Simulation summary

Sr in 10 nm of Ga18In18N36
functional: HSE06 multiphonon and radiative capture in SRH statistics
log10 of the SRH lifetime: -8.83 s

AlZn2V (space group P4/mmm, tetragonal)
functional: PET-MAD-S 1.6 (machine-learned potential)
volume: 13.7 Å³ per atom